Calculated properties

Calculations on Mg4Rh2In3 (C2/m, #12) with r²SCAN yield a unscreened plasma energy of free electrons of 4.86 eV, a least unscreened plasma energy over polarisations of 4.10 eV, a lowest plasmon of 12.87 eV, a plasmonic quality −ε1/ε2 at 633 nm of 0.26, a sunlight absorbed by an opaque piece of 39 % and a daylight through a 10 nm film of 32 %.